compound  symmetry  theory  unit cell volume [Å³]  number of atoms in the cell
PbGe5Te6  P3m1  r2SCAN+rVV10  339.0  12